LaCoP in P63/mmc was studied in r²SCAN (remark: metallic, and in good metals electrons carry most of the heat), where its Pugh's ductility index (B/G) equals 2.35, its longitudinal sound velocity equals 5.05 km/s, its sound velocity vT (shear mode) equals 2.63 km/s, its vm equals 2.95 km/s, its ΘD equals 328 K and its amorphous limit of the lattice thermal conductivity equals 0.80 W m⁻¹ K⁻¹. The (001) surface plane of LiLuS2 in I41/amd (8.1-Å-thick slab) was studied in WC, where its surface EA equals 3.32 eV. Ti4Cu3Ga2 in C2/m was studied in r²SCAN, where its Fermi-level density of states equals 0.42 per eV per atom. YScPt2Ga4 in Amm2 was studied in r²SCAN, where its D(EF) with spin-orbit interaction equals 0.35 per eV per atom. Within r²SCAN, LaIr4Zn8 in I4/mmm is found to have a resistivity × MFP, worst axis of 20.4 ×10⁻¹⁶ Ω m². Within r²SCAN, MgRuCuGa in Pmmm is found to have a shear modulus of elasticity of 75.9 GPa, a Young's modulus E of 194 GPa, a Poisson ratio (ν) of 0.27, a volumetric mass density of 7.78 g cm⁻³, a bulk modulus −V(∂P/∂V) of 142 GPa and a universal elastic anisotropy index of 0.73. Within r²SCAN, Pd3Cu2Au3 in Immm is found to have a shortest Pd–Cu distance of 2.61 Å, a shortest Cu–Au distance of 2.62 Å and a shortest Pd–Au distance of 2.82 Å. CaPdAgZn in R3m was studied in PET-MAD-S 1.6 (machine-learned potential), where its Voigt–Reuss–Hill shear modulus equals 25.38 GPa, its VRH-averaged elastic modulus E equals 65.64 GPa, its elastic stiffness constant C11 equals 116.8 GPa, its elastic stiffness constant C12 equals 53.18 GPa, its elastic stiffness constant C13 equals 26.14 GPa and its elastic stiffness constant C33 equals 64.14 GPa.